Mn2VO5 (Pnma, #62) by r2SCAN+U -> density 4.06 g/cm3, decomposition energy (negative if stable) 36 meV/atom
olivine-type LiNiAsO4 by r2SCAN+U -> splitting between the top valence band and the next same-spin band 0.00 eV
La6IrPt2Br3 (C2/m) by r2SCAN+rVV10 -> interband part of Im ε(ω) at a photon energy of 0.5 eV 23, interband part of Im ε(ω) at a photon energy of 0.75 eV 27, interband part of Im ε(ω) at a photon energy of 1 eV 14, interband part of Im ε(ω) at a photon energy of 1.25 eV 9.7, interband part of Im ε(ω) at a photon energy of 1.5 eV 12, interband part of Im ε(ω) at a photon energy of 2 eV 6.0
BaFeSi3 (I4mm, #107) by r²SCAN -> Fermi-level DOS projected onto Ba 5d orbitals (per eV per Ba atom) 0.28, Fermi-level DOS projected onto Fe 3d orbitals (per eV per Fe atom) 1.03, Fermi-level DOS projected onto Si 3p orbitals (per eV per Si atom) 0.32